DFT results

Zr5GaSb2 in I4/mcm / r2SCAN meta-GGA / energy above hull (E_hull) 0.0 meV atom⁻¹ / cohesive energy 5.35 eV atom⁻¹ / density of states at the Fermi energy 0.52 per eV per atom / bare electronic specific heat coefficient γ 9.76 mJ/(mol K²) / theoretical density 7.47 g/cm3 / energy of formation including the spin-orbit interaction -0.799 eV atom⁻¹
CoPd4Pt3 in C2/m, monoclinic / r2SCAN meta-GGA / energy above hull (E_hull) 48 meV atom⁻¹ / cohesive energy 4.80 eV atom⁻¹ / density of states at the Fermi energy 1.00 per eV per atom / bare electronic specific heat coefficient γ 18.80 mJ/(mol K²) / theoretical density 15.06 g/cm3 / energy of formation including the spin-orbit interaction -0.029 eV atom⁻¹